Computed values

According to HSE06, cobalt tin bromide (CoSnBr6) (space group C2/c) has a theoretical single-layer band gap of 2.88 eV.

According to HSE06, GeP (space group P-3m1) has a theoretical single-layer band gap of 1.39 eV.

According to HSE06, TlAsO3 (space group R-3) has a theoretical single-layer band gap of 4.52 eV.

At the HSE06 level, CdPoI (space group C2/m) shows a theoretical single-layer band gap of 1.79 eV.